- ZrSnS<sub>2</sub>Se<sub>2</sub> (Pm, no. 6): PBE+D3(BJ) volume of the conventional unit cell 144.2 Å³, number of atoms in the cell 6, volume per atom 24.03 Å³
- PbIn<sub>2</sub>Te<sub>3</sub> (Immm, no. 71): r2SCAN+rVV10 unit cell volume (12 atoms) 375.7 Å³
- Cs4Na2AsP (P-6m2): hybrid DFT (HSE06) (remark: doubtful: it relaxed to a cell whose proportions differ from the given one's by over 8%) volume of the conventional unit cell (8 atoms) 340.1 Å³
- RbLaSn<sub>2</sub>O<sub>6</sub> (P4/mmm, no. 123): MACE-MPA-0 (machine-learned potential) unit cell volume (10 atoms) 139.9 Å³
- InPbI<sub>2</sub>Br (Cm, no. 8): DFT (r2SCAN) unit cell volume 836.4 Å³, number of formula units Z 4
- B<sub>4</sub>P<sub>3</sub>Sb (P3m1, no. 156): MACE-MPA-0 (machine-learned potential) volume of the unit cell (8 atoms) 106.9 Å³
- Zr<sub>2</sub>TiCo<sub>6</sub>Sn<sub>3</sub> (Immm, no. 71): r2SCAN+rVV10 unit cell volume (Z = 2) 353.5 Å³, volume per atom 14.73 Å³
- Al<sub>2</sub>B<sub>4</sub>N<sub>3</sub>P<sub>3</sub> (Cm, no. 8): DFT-PBEsol unit cell volume (24 atoms) 250.1 Å³
- BaIrGe<sub>3</sub> (I4mm, no. 107): DFT (r2SCAN) volume of the unit cell 213.2 Å³, number of formula units Z 2
- InOSc$_2$Zr (P4/mmm): DFT (r2SCAN) unit-cell volume 88.55 Å³, number of atoms in the cell 5, volume per atom 17.71 Å³
- orthorhombic SiSe2 (Ibam): r2SCAN+rVV10 unit cell volume (12 atoms) 335.8 Å³
- CeMnSbO (P4/nmm): DFT (r2SCAN) conventional cell volume 168.4 Å³, number of atoms in the cell 8
- NbMn<sub>4</sub>P<sub>2</sub> (P4<sub>2</sub>/mnm, no. 136): DFT (r2SCAN) volume of the unit cell 173.9 Å³, number of atoms in the cell 14
- LiEu<sub>2</sub>Al(CN<sub>2</sub>)<sub>4</sub> (C2/c, no. 15): DFT (r2SCAN) unit cell volume 887.0 Å³, number of formula units Z 4
- La<sub>2</sub>SnO<sub>2</sub> (I4/mmm, no. 139): hybrid DFT (HSE06) cell volume 238.7 Å³, number of atoms in the cell 10
- CaRhAsF (P4/nmm, no. 129): DFT (r2SCAN) unit cell volume (8 atoms) 132.2 Å³, volume per atom 16.53 Å³
- La<sub>3</sub>Cu<sub>4</sub>Sn<sub>4</sub> (I-43m, no. 217): DFT-PBEsol volume of the conventional unit cell (Z = 2) 497.4 Å³
- ErAl3(BO3)4 (R32): r2SCAN0 conventional cell volume (hexagonal axes, 60 atoms) 526.2 Å³
- VNbC<sub>2</sub> (Fd-3m, no. 227): DFT (r2SCAN) unit cell volume (Z = 16) 647.7 Å³
- CaZnF<sub>4</sub> (I4<sub>1</sub>/a, no. 88): r2SCAN+rVV10 cell volume (Z = 4) 298.8 Å³
- W3ReO12 (Im-3m): DFT-PBE volume of the conventional unit cell (32 atoms) 447.6 Å³
- orthorhombic PtSi (Pnma): PET-OMAD-S (machine-learned potential) cell volume V 118.9 Å³, number of atoms in the cell 8
- NbO<sub>2</sub> (Fddd, no. 70): revPBE unit cell volume 293.4 Å³, number of formula units Z 8
- NaBiTe<sub>2</sub> (R3m, no. 160): PET-OMat-S (machine-learned potential) (remark: doubtful: it relaxed to a cell whose proportions differ from the given one's by over 8%) unit cell volume (hexagonal axes) 525.4 Å³, number of formula units Z 3
- GaAlP2 (P3m1): MACE-MPA-0 (machine-learned potential) unit cell volume 83.76 Å³, number of formula units Z 1
- MgPdTe (F-43m, no. 216): DFT (r2SCAN) unit cell volume (12 atoms) 257.4 Å³, volume per atom 21.45 Å³
- Cd<sub>2</sub>SeS (P-4m2, no. 115): r2SCAN+D3(BJ) unit cell volume 106.4 Å³, number of atoms in the cell 4
- SrPdP (I4<sub>1</sub>md, no. 109): MS2 unit-cell volume (Z = 4) 259.4 Å³
- galena (PbS) (Fm-3m): rev-vdW-DF2 unit cell volume (8 atoms) 212.4 Å³
- t-HfO<sub>2</sub>: DFT-PBE unit cell volume (6 atoms) 67.72 Å³, volume per atom 11.29 Å³
- TaTi<sub>4</sub>W<sub>5</sub> (P4/mmm, no. 123): r2SCAN+D3(BJ)+SOC volume of the conventional unit cell 158.2 Å³, number of formula units Z 1
- KBiCuCl<sub>6</sub> (C2, no. 5): r2SCAN+U+rVV10 unit cell volume 516.4 Å³, number of atoms in the cell 18, volume per atom 28.69 Å³